Simulation summary

[PET-OMat-S (machine-learned potential)] Cs2InBiI6 (R-3): conventional cell volume (hexagonal axes) = 1551 Å³, number of formula units Z = 3
[DFT-r2SCAN] In1 Li4 Pt1 (P6/mmm): conventional cell volume (6 atoms) = 92.70 Å³
[DFT-PBE] C1 Ta1 (F-43m): conventional cell volume (Z = 4) = 113.0 Å³, volume per atom = 14.13 Å³
[PET-OMat-S (machine-learned potential)] Al2 Ni1 Ru1 (P4/mmm): conventional cell volume (4 atoms) = 51.46 Å³
[r²SCAN+SOC] Al3 B1 P3 Sb1 (P3m1): conventional cell volume (Z = 1) = 161.9 Å³, volume per atom = 20.24 Å³
[DFT-PBEsol] Ce1 Ir1 (P6_3/mmc): conventional cell volume = 89.64 Å³, number of atoms in the cell = 4, volume per atom = 22.41 Å³
[r²SCAN-L] P2 Se5 (P2_1/c): conventional cell volume (Z = 4) = 805.3 Å³
[PET-OMAD-S (machine-learned potential)] In3Ga4P2As5 (R3m): conventional cell volume (hexagonal axes) = 1019 Å³, number of formula units Z = 3